Within DFT (PBEsol), FrYTe2 [P63/mmc, no. 194] is found to have a wavenumber of the lowest-lying optical phonon at the Brillouin zone centre (negative if imaginary) of 29.23 cm-1, an average high-frequency dielectric constant of 7.111, a long-wavelength index of refraction (isotropic average) of 2.667 and an optical birefringence (extraordinary minus ordinary) of -0.213.
Within DFT (r2SCAN), CaCd3O4 [Pmmm] is found to have a wavenumber of the lowest-lying optical phonon at the Brillouin zone centre (negative if imaginary) of 102.4 cm-1.